DFT results

compound, symmetry, theory, result
SnTe2, "P-3m1, #164", r2SCAN, "signed spin polarisation of the current (majority +, minority −) 0.00 %; minimum plasma frequency over all directions 6.13 eV; ωp (maximum over directions) 7.26 eV; resistivity × mean free path (ρλ) 11.8 10⁻¹⁶ Ω m²; minimum ρλ over the transport axes 9.7 10⁻¹⁶ Ω m²; ρλ figure of merit along the least favorable axis 13.2 10⁻¹⁶ Ω m²"
β-Ti3Au, -, r2SCAN, "signed spin polarisation of the current (majority +, minority −) 0.00 %; minimum plasma frequency over all directions 2.56 eV; ωp (maximum over directions) 2.56 eV; resistivity × mean free path (ρλ) 17.5 10⁻¹⁶ Ω m²; minimum ρλ over the transport axes 17.5 10⁻¹⁶ Ω m²; ρλ figure of merit along the least favorable axis 17.5 10⁻¹⁶ Ω m²"
Cu3Se4, "P-3m1, #164", r²SCAN+rVV10, "signed spin polarisation of the current (majority +, minority −) 0.00 %; square root of the Fermi-surface average of v_F² 4.64 10⁵ m/s; minimum plasma frequency over all directions 3.44 eV; resistivity × mean free path (ρλ) 19.1 10⁻¹⁶ Ω m²; minimum ρλ over the transport axes 18.2 10⁻¹⁶ Ω m²; ρλ figure of merit along the least favorable axis 19.6 10⁻¹⁶ Ω m²"
MgPdAl, Pnma, r²SCAN+rVV10, "signed spin polarisation of the current (majority +, minority −) 0.00 %; square root of the Fermi-surface average of v_F² 7.81 10⁵ m/s; minimum plasma frequency over all directions 4.70 eV; resistivity × mean free path (ρλ) 13.1 10⁻¹⁶ Ω m²; minimum ρλ over the transport axes 9.5 10⁻¹⁶ Ω m²; ρλ figure of merit along the least favorable axis 18.3 10⁻¹⁶ Ω m²"
TlBaSn2O6, "Fm-3m, #225", r²SCAN+rVV10, "signed spin polarisation of the current (majority +, minority −) 0.00 %; square root of the Fermi-surface average of v_F² 4.06 10⁵ m/s; minimum plasma frequency over all directions 2.47 eV; resistivity × mean free path (ρλ) 34.7 10⁻¹⁶ Ω m²; minimum ρλ over the transport axes 34.7 10⁻¹⁶ Ω m²; ρλ figure of merit along the least favorable axis 34.7 10⁻¹⁶ Ω m²"